First-principles data

At the r²SCAN level, orthorhombic intermetallic Sc₃TiCo₂ (Cmcm) shows a quadrupole coupling size (Co) of 48.7 MHz and a highest NQR line (Co) of 10.4 MHz.
According to r2SCAN+U, monoclinic KNiAl₂(PO₄)₃·2H₂O (C2/c) has a quadrupole coupling size (Ni) of 3.14 MHz, a highest NQR line (Ni) of 1.77 MHz, a field gradient Vzz (Al) of -0.69 ×10²¹ V/m², a field gradient's asymmetry (Al) of 0.64, a quadrupole coupling size (Al) of 2.45 MHz and a highest NQR line (Al) of 0.688 MHz.
According to r²SCAN, HfZrCTe (P63mc) has a quadrupole coupling size (Zr) of 12.8 MHz, a highest NQR line (Zr) of 3.84 MHz, a field gradient Vzz (C) of 0.13 ×10²¹ V/m², a field gradient's asymmetry (C) of 0.00, a field gradient Vzz (Te) of 11.8 ×10²¹ V/m² and a field gradient's asymmetry (Te) of 0.00.
According to r²SCAN, monoclinic intermetallic SrPt₂In₂ (C2/m) has a quadrupole coupling size (In) of 163 MHz and a highest NQR line (In) of 27.0 MHz.
According to r2SCAN+rVV10, tetragonal ordered CsMg₀.₅Cd₀.₅Bi (P4̄m2) has a quadrupole coupling size (Mg) of 0.316 MHz, a highest NQR line (Mg) of 0.095 MHz, a field gradient Vzz (Cd) of 0.94 ×10²¹ V/m², a field gradient's asymmetry (Cd) of 0.00, a field gradient Vzz (Bi) of -21.0 ×10²¹ V/m² and a field gradient's asymmetry (Bi) of 0.79.
At the r²SCAN level, tetragonal Li₂Mg₂PdRhZn₂ (P4̄m2) shows a quadrupole coupling size (Zn) of 5.33 MHz and a highest NQR line (Zn) of 1.44 MHz.
At the r²SCAN level, Hf2CoIr (P4/mmm) shows a quadrupole coupling size (Co) of 15.5 MHz and a highest NQR line (Co) of 3.32 MHz.
According to r²SCAN, monoclinic intermetallic TaVPd₄ (C2/m) has a quadrupole coupling size (V) of 2.90 MHz and a highest NQR line (V) of 0.613 MHz.
According to r²SCAN, orthorhombic intermetallic SrPdSn₂ (Cmcm) has a quadrupole coupling size (Pd) of 49.0 MHz and a highest NQR line (Pd) of 14.5 MHz.
At the r2SCAN+rVV10 level, tetragonal Bi₄FLa₄O₃S₈ (I4̄2m) shows a quadrupole coupling size (Bi) of 206 MHz, a highest NQR line (Bi) of 34.3 MHz, a field gradient Vzz (F) of 0.32 ×10²¹ V/m² and a field gradient's asymmetry (F) of 0.00.
At the r²SCAN level, tetragonal intermetallic La₂Zn (I4/mmm) shows a quadrupole coupling size (Zn) of 3.79 MHz and a highest NQR line (Zn) of 1.14 MHz.
According to r2SCAN+rVV10, monoclinic Br₈KSbSr₂ (P2/m) has a quadrupole coupling size (Sr) of 15.8 MHz, a highest NQR line (Sr) of 2.43 MHz, a field gradient Vzz (Sb) of 6.34 ×10²¹ V/m², a field gradient's asymmetry (Sb) of 0.11, a quadrupole coupling size (Sb) of 83.2 MHz and a highest NQR line (Sb) of 24.9 MHz.
At the r2SCAN+U level, Mg30NiAlO32 (P4/mmm) shows a quadrupole coupling size (Al) of 14.6 MHz and a highest NQR line (Al) of 4.39 MHz.
At the r²SCAN level, tetragonal AsBaGeIr₂ (I4mm) shows a quadrupole coupling size (Ge) of 11.2 MHz, a highest NQR line (Ge) of 1.87 MHz, a field gradient Vzz (As) of -4.35 ×10²¹ V/m², a field gradient's asymmetry (As) of 0.00, a quadrupole coupling size (As) of 32.7 MHz and a highest NQR line (As) of 16.3 MHz.
At the r2SCAN+rVV10 level, monoclinic cesium rubidium lithium iodide Cs₂Rb₃LiI₆ (C2/m) shows a quadrupole coupling size (Li) of 0.060 MHz and a highest NQR line (Li) of 0.030 MHz.
At the r²SCAN level, LaScNi2 (Amm2) shows a quadrupole coupling size (Sc) of 8.69 MHz and a highest NQR line (Sc) of 1.81 MHz.
At the r2SCAN+U level, trigonal cesium lithium neptunium chloride CsLiNpCl₆ (P3̄1c) shows a quadrupole coupling size (Li) of 0.0087 MHz, a highest NQR line (Li) of 0.0043 MHz, a field gradient Vzz (Cl) of 4.56 ×10²¹ V/m², a field gradient's asymmetry (Cl) of 0.60, a quadrupole coupling size (Cl) of 9.00 MHz and a highest NQR line (Cl) of 4.76 MHz.
According to r2SCAN+rVV10, N2BrCl (C2/c) has a quadrupole coupling size (Br) of 961 MHz, a highest NQR line (Br) of 481 MHz, a field gradient Vzz (Cl) of -25.9 ×10²¹ V/m², a field gradient's asymmetry (Cl) of 0.44, a quadrupole coupling size (Cl) of 51.2 MHz and a highest NQR line (Cl) of 26.4 MHz.
At the r2SCAN+rVV10 level, monoclinic Ac₄Bi₂N₂S (C2/m) shows a quadrupole coupling size (N) of 0.759 MHz, a highest NQR line (N) of 0.693 MHz, a field gradient Vzz (S) of -0.98 ×10²¹ V/m², a field gradient's asymmetry (S) of 0.28, a quadrupole coupling size (S) of 1.64 MHz and a highest NQR line (S) of 0.829 MHz.
According to r2SCAN+rVV10, monoclinic Br₃Cl₆I₂Sb (C2/m) has a quadrupole coupling size (I) of 105 MHz and a highest NQR line (I) of 29.0 MHz.
According to r²SCAN, orthorhombic intermetallic Pd₅In₂Al (Pbam) has a quadrupole coupling size (Al) of 7.27 MHz and a highest NQR line (Al) of 2.13 MHz.
According to r²SCAN, SrCo2Al3 (Cmcm) has a quadrupole coupling size (Co) of 15.3 MHz and a highest NQR line (Co) of 3.29 MHz.
At the r²SCAN level, ScZr2Si2 (P4/mbm) shows a quadrupole coupling size (Zr) of 18.0 MHz, a highest NQR line (Zr) of 5.36 MHz, a field gradient Vzz (Si) of 2.20 ×10²¹ V/m² and a field gradient's asymmetry (Si) of 0.13.
At the r²SCAN level, monoclinic Br₂ILi₆N (C2/m) shows a quadrupole coupling size (I) of 316 MHz, a highest NQR line (I) of 94.2 MHz, a field gradient Vzz (Br) of -6.48 ×10²¹ V/m², a field gradient's asymmetry (Br) of 0.74, a quadrupole coupling size (Br) of 48.4 MHz and a highest NQR line (Br) of 26.3 MHz.